Computed values

[PET-OMat-S (machine-learned potential)] SrHfSb2 (R-3m): B_0 = 52 GPa
[DFT (r2SCAN)] rhombohedral B6C (R-3m, rhombohedral): B_0 = 221 GPa
[DFT (r2SCAN)] monoclinic In4P6N12S (Cm, monoclinic): B_0 = 64 GPa
[DFT (PBEsol)] tetragonal HfTiMoPd (P4mm, tetragonal): B_0 = 173 GPa